Simulation summary

[DFT (r2SCAN)] Cu2MgO4 (space group I41/amd): vibrational free energy (50 K) = 73 meV/atom, vibrational free energy (100 K) = 71 meV/atom, vibrational free energy (200 K) = 63 meV/atom, vibrational free energy (298 K) = 48 meV/atom, vibrational free energy (600 K) = -32 meV/atom, vibrational free energy (1000 K) = -192 meV/atom